compound & space group & system & functional & result \\
\hline
MgLa2Y & C2/m & (100) surface, 5.2 Å film & DFT-HSE06 & density of states within about 0.2 eV of the Fermi level 1.112 states/eV per atom \\
TaCu3 & Fm-3m & - & r²SCAN+SOC & density of states within about 0.2 eV of the Fermi level 0.370 states/eV per atom; mean Fermi velocity 4.424 10⁵ m/s \\
La4AgIn & P4/mmm & - & optB86b-vdW & density of states within about 0.2 eV of the Fermi level 1.289 states/eV per atom \\
Hf2TiTe6 & P-3m1 & +2% biaxial strain in the (0001) plane & HSE06+D3(BJ) & density of states within about 0.2 eV of the Fermi level 0.217 states/eV per atom; energy relative to the unstrained cell 6.490 meV/atom; mean in-plane stress, positive in tension 1.851 GPa \\
ZnPt2Si2 & C2/m & on the lattice of MgPt2Si2 & DFT-r2SCAN & density of states within about 0.2 eV of the Fermi level 0.331 states/eV per atom; Drude plasma energy (mean over directions) 4.370 eV; resistivity times mean free path, ρλ (mean over directions) 16.09 10⁻¹⁶ Ω m² \\
Sc4SnGeSe2 & P2/m & - & AM05 & density of states within about 0.2 eV of the Fermi level 0.304 states/eV per atom \\
AlSb & R-3m & at 4 GPa & LDA+SOC & density of states within about 0.2 eV of the Fermi level 0.506 states/eV per atom; mean Fermi velocity 13.80 10⁵ m/s \\
CsFeI3 & P6_3/mmc & spins ferromagnetic & DFT-PBEsol & density of states within about 0.2 eV of the Fermi level 1.131 states/eV per atom; spin polarisation near the Fermi level -99.95 %; largest spin moment on one atom 3.412 μB \\
WAg7 & I4/mmm & - & DFT-r2SCAN & density of states within about 0.2 eV of the Fermi level 0.517 states/eV per atom \\
MoP2 & C2/m & - & DFT (LDA) & density of states within about 0.2 eV of the Fermi level 0.222 states/eV per atom \\
MoCo3Si5 & P3m1 & (11-20) surface, 7.5 Å film & DFT-PBEsol & density of states within about 0.2 eV of the Fermi level 0.515 states/eV per atom \\
TiNbSb & I4/mmm & - & DFT-PBEsol & density of states within about 0.2 eV of the Fermi level 0.713 states/eV per atom; shear modulus (Hill average) 33.14 GPa; Young's modulus (Hill average) 91.82 GPa; energy relative to the I4mm structure -55.86 meV/atom; Poisson's ratio (Hill average) 0.385 \\
Au2In2Sn & P3m1 & - & DFT-PBEsol & density of states within about 0.2 eV of the Fermi level 0.392 states/eV per atom \\
NiCo4Pd & P3m1 & - & SCAN+rVV10 & density of states within about 0.2 eV of the Fermi level 0.685 states/eV per atom; spin polarisation near the Fermi level -58.66 %; largest spin moment on one atom 1.954 μB \\
Y5ScGa2O2 & Amm2 & +3% shear strain between [010] and [100] & DFT-PBEsol & density of states within about 0.2 eV of the Fermi level 0.724 states/eV per atom; energy relative to the unstrained cell 3.021 meV/atom; shear stress 1.629 GPa \\
Cu3AuSn6 & R-3m & - & DFT-PBEsol & density of states within about 0.2 eV of the Fermi level 0.412 states/eV per atom \\